Computed values

Sc2Ba3O7 [No. 139]
functional: r2SCAN
cell volume: 378.0 Å³
number of formula units Z: 2

LiAg2Al [Fm-3m]
functional: rSCAN
cell volume V: 248.5 Å³
number of atoms in the cell: 16
volume per atom: 15.53 Å³